According to r2SCAN+rVV10, chalcopyrite InGaSb2 has a unit cell volume (16 atoms) of 502.1 Å³.
At the r2SCAN level, IrNiSi (P4/nmm, No. 129) shows a unit cell volume (Z = 2) of 73.71 Å³ and a volume per atom of 12.29 Å³.
At the MACE-MPA-0 (machine-learned potential) level, rock-salt CrN (Fm-3m) (remark: not the ground state) shows a unit cell volume of 69.22 Å³ and a number of atoms in the cell of 8.
According to r2SCAN, Ti3AlN2 MAX phase has a unit cell volume (Z = 2) of 142.2 Å³.
At the PBEsol level, CaPd2Si2 (I4/mmm) shows a unit cell volume of 170.8 Å³ and a number of formula units Z of 2.
According to r2SCAN, CsZnF4 (P4/mmm, No. 123) has a unit cell volume of 97.56 Å³ and a number of atoms in the cell of 6.
According to r2SCAN, Y3AgN (Imma, No. 74) has a unit cell volume (20 atoms) of 433.2 Å³.
At the r2SCAN+rVV10 level, GaTiAsO6 (P21/c, No. 14) shows a unit cell volume (Z = 4) of 350.6 Å³.
According to PBEsol, HfO2 (Pbcn, No. 60) has a unit cell volume of 144.9 Å³ and a number of formula units Z of 4.
At the r2SCAN level, MAX-phase Zr2InN shows a unit cell volume of 139.8 Å³, a number of atoms in the cell of 8 and a volume per atom of 17.47 Å³.
At the Stillinger-Weber (force field) level, Zn4SSeTe2 (Cm, No. 8) shows a unit cell volume of 399.0 Å³, a number of formula units Z of 2 and a volume per atom of 24.94 Å³.
According to PBEsol, Ti6ZnSb (P-6m2, No. 187) has a unit cell volume of 131.6 Å³ and a number of formula units Z of 1.